Q: What does r²SCAN+U give for tetragonal NaPuW2O8 (space group I-4)?
A: The hull distance is 0.0 meV/atom and the D_calc is 7.90 g cm⁻³.

Task: estimate the r²SCAN with HSE06 band edges result for a N(Al) center in rhombohedral Al2(CN2)3 (space group R-3c) (in equilibrium with the phases into which the crystal would decompose).
Answer: defect formation energy at mid-gap 6.93 eV